crystal	symmetry	functional	result
FeMgSc2C	P4/mmm, no. 123	r2SCAN	n(Sc 3d) per atom summed over filled states 2.0; Sc 3d-band center vs. EF (occupied states) -1.73 eV; n(Fe 3d) per atom summed over filled states 6.7; Fe 3d-band center vs. EF (occupied states) -2.36 eV; n(C 2p) per atom summed over filled states 3.6; C 2p-band center vs. EF (occupied states) -3.47 eV
CoTl2GeO6	R3, no. 146	r2SCAN+U	n(Ge 4s) per atom summed over filled states 0.6; band center ε_4s − E_VBM of occupied Ge states -7.89 eV; n(Ge 4p) per atom summed over filled states 0.9; band center ε_4p − E_VBM of occupied Ge states -4.96 eV; n(O 2p) per atom summed over filled states 5.0; band center ε_2p − E_VBM of occupied O states -2.98 eV
MnHf6Sb2	P-62m, no. 189	r2SCAN	n(Sb 5p) per atom summed over filled states 3.6; Sb 5p-band center vs. EF (occupied states) -3.98 eV
Hg2KF6	C2/m, no. 12	r2SCAN+rVV10	n(K 3p) per atom summed over filled states 6.0; K 3p-band center vs. EF (occupied states) -10.39 eV; n(Hg 5d) per atom summed over filled states 9.7; Hg 5d-band center vs. EF (occupied states) -5.12 eV; n(F 2p) per atom summed over filled states 5.7; F 2p-band center vs. EF (occupied states) -2.87 eV
InCuRh2	Fm-3m, no. 225	r2SCAN	n(In 5p) per atom summed over filled states 2.1; In 5p-band center vs. EF (occupied states) -3.40 eV
palladium ditelluride (PdTe2)	Cmce, no. 64	r2SCAN+rVV10	n(Pd 4d) per atom summed over filled states 9.1; Pd 4d-band center vs. EF (occupied states) -3.96 eV; n(Te 5s) per atom summed over filled states 1.9; Te 5s-band center vs. EF (occupied states) -11.72 eV; n(Te 5p) per atom summed over filled states 4.1; Te 5p-band center vs. EF (occupied states) -3.41 eV
Ag2CaP4O12	P4/nbm, no. 125	r2SCAN	n(Ag 4d) per atom summed over filled states 9.9; band center ε_4d − E_VBM of occupied Ag states -1.37 eV; n(P 3p) per atom summed over filled states 1.1; band center ε_3p − E_VBM of occupied P states -7.15 eV; n(O 2p) per atom summed over filled states 5.0; band center ε_2p − E_VBM of occupied O states -4.55 eV
NH4CuPO4·H2O	P21/c	r2SCAN+U+rVV10	n(N 2p) per atom summed over filled states 4.3; band center ε_2p − E_VBM of occupied N states -6.82 eV; n(H 1s) per atom summed over filled states 0.4; band center ε_1s − E_VBM of occupied H states -7.13 eV; n(Cu 3d) per atom summed over filled states 9.2; band center ε_3d − E_VBM of occupied Cu states -3.06 eV
CsAgF3	I4/mcm	r2SCAN	n(Cs 5p) per atom summed over filled states 5.9; band center ε_5p − E_VBM of occupied Cs states -6.40 eV; n(Ag 4d) per atom summed over filled states 9.3; band center ε_4d − E_VBM of occupied Ag states -2.97 eV; n(F 2p) per atom summed over filled states 5.7; band center ε_2p − E_VBM of occupied F states -3.40 eV
NiCuTl2F6	P4/mmm, no. 123	r2SCAN+U	n(Tl 6s) per atom summed over filled states 1.9; band center ε_6s − E_VBM of occupied Tl states -2.02 eV; n(Tl 6p) per atom summed over filled states 0.5; band center ε_6p − E_VBM of occupied Tl states -3.80 eV; n(Cu 3d) per atom summed over filled states 9.1; band center ε_3d − E_VBM of occupied Cu states -4.39 eV
Cs2BaI4	C2/m	r2SCAN+rVV10	n(Cs 5p) per atom summed over filled states 6.0; band center ε_5p − E_VBM of occupied Cs states -7.39 eV; n(Ba 5p) per atom summed over filled states 6.0; band center ε_5p − E_VBM of occupied Ba states -12.15 eV; n(I 5p) per atom summed over filled states 5.7; band center ε_5p − E_VBM of occupied I states -0.96 eV
TcCrF6	C2/m, no. 12	r2SCAN+U	n(Cr 3d) per atom summed over filled states 3.9; band center ε_3d − E_VBM of occupied Cr states -4.60 eV; n(Tc 4d) per atom summed over filled states 4.9; band center ε_4d − E_VBM of occupied Tc states -3.48 eV; n(F 2p) per atom summed over filled states 5.6; band center ε_2p − E_VBM of occupied F states -6.81 eV
GaMgAg2F7	Imma, no. 74	r2SCAN	n(F 2p) per atom summed over filled states 5.7; band center ε_2p − E_VBM of occupied F states -4.06 eV
SnScCuTeSe2	Cmcm, no. 63	r2SCAN	n(Sn 5p) per atom summed over filled states 1.7; n(Te 5s) per atom summed over filled states 1.8; band center ε_5s − E_VBM of occupied Te states -11.63 eV; n(Te 5p) per atom summed over filled states 4.6; band center ε_5p − E_VBM of occupied Te states -3.04 eV; n(Se 4p) per atom summed over filled states 4.7
C14H20CoSi2	P2_1, no. 4	r2SCAN+rVV10	n(Co 3d) per atom summed over filled states 7.6; band center ε_3d − E_VBM of occupied Co states -2.37 eV; n(Si 3p) per atom summed over filled states 2.2; band center ε_3p − E_VBM of occupied Si states -5.44 eV; n(C 2p) per atom summed over filled states 3.3; band center ε_2p − E_VBM of occupied C states -6.52 eV
SnZnK2F6	R-3, no. 148	r2SCAN	n(K 3p) per atom summed over filled states 6.0; band center ε_3p − E_VBM of occupied K states -12.78 eV; n(Zn 3d) per atom summed over filled states 10; band center ε_3d − E_VBM of occupied Zn states -4.76 eV; n(Sn 5s) per atom summed over filled states 1.8; band center ε_5s − E_VBM of occupied Sn states -3.67 eV
Ru3Y2Ge5	Ibam, no. 72	r2SCAN	n(Ge 4p) per atom summed over filled states 2.7; Ge 4p-band center vs. EF (occupied states) -3.75 eV
RuMnNbSi	F-43m, no. 216	r2SCAN	n(Nb 4d) per atom summed over filled states 4.1; Nb 4d-band center vs. EF (occupied states) -3.49 eV; n(Mn 3d) per atom summed over filled states 6.1; Mn 3d-band center vs. EF (occupied states) -1.47 eV; n(Ru 4d) per atom summed over filled states 7.4; Ru 4d-band center vs. EF (occupied states) -3.35 eV
AlRuMnV	P4mm, no. 99	r2SCAN	n(Al 3p) per atom summed over filled states 2.4; Al 3p-band center vs. EF (occupied states) -4.00 eV
BaSiAs2	C2/c	r2SCAN+rVV10	n(Ba 5p) per atom summed over filled states 6.0; band center ε_5p − E_VBM of occupied Ba states -13.42 eV; n(Si 3p) per atom summed over filled states 2.5; n(As 4s) per atom summed over filled states 1.7; band center ε_4s − E_VBM of occupied As states -10.18 eV; n(As 4p) per atom summed over filled states 4.2
Zn12Cu5Zr2	R-3m, no. 166	r2SCAN	n(Zr 4d) per atom summed over filled states 3.7; Zr 4d-band center vs. EF (occupied states) -1.78 eV; n(Cu 3d) per atom summed over filled states 9.8; Cu 3d-band center vs. EF (occupied states) -3.29 eV; n(Zn 3d) per atom summed over filled states 10; Zn 3d-band center vs. EF (occupied states) -7.67 eV
Sn4PdIr3Mg2	P-4m2, no. 115	r2SCAN	n(Pd 4d) per atom summed over filled states 9.3; Pd 4d-band center vs. EF (occupied states) -3.59 eV; n(Ir 5d) per atom summed over filled states 8.3; Ir 5d-band center vs. EF (occupied states) -2.85 eV; n(Sn 5s) per atom summed over filled states 1.4; Sn 5s-band center vs. EF (occupied states) -8.34 eV
PtMn2Ti3	P4/mmm, no. 123	r2SCAN	n(Ti 3d) per atom summed over filled states 2.9; Ti 3d-band center vs. EF (occupied states) -1.98 eV; n(Mn 3d) per atom summed over filled states 6.0; Mn 3d-band center vs. EF (occupied states) -1.36 eV; n(Pt 5d) per atom summed over filled states 8.9; Pt 5d-band center vs. EF (occupied states) -4.35 eV
YLa3Rb4S8	R-3m, no. 166	r2SCAN+rVV10	n(Rb 4p) per atom summed over filled states 6.0; band center ε_4p − E_VBM of occupied Rb states -9.83 eV; n(La 5d) per atom summed over filled states 1.7; n(La 4f) per atom summed over filled states 0.2; band center ε_4f − E_VBM of occupied La states -0.59 eV; n(Y 4d) per atom summed over filled states 1.7